First-principles data

- SrRhGe2Si [I4mm]: r2SCAN Sr 4d contribution to N(EF) in states per eV per Sr atom 0.23, Rh 4d contribution to N(EF) in states per eV per Rh atom 0.38, Ge 4s contribution to N(EF) in states per eV per Ge atom 0.048, Ge 4p contribution to N(EF) in states per eV per Ge atom 0.24, Si 3p contribution to N(EF) in states per eV per Si atom 0.38
- Y3Ni4In7 [C2/m]: r2SCAN Y 4d contribution to N(EF) in states per eV per Y atom 0.62, Ni 3d contribution to N(EF) in states per eV per Ni atom 0.45, In 5s contribution to N(EF) in states per eV per In atom 0.038, In 5p contribution to N(EF) in states per eV per In atom 0.33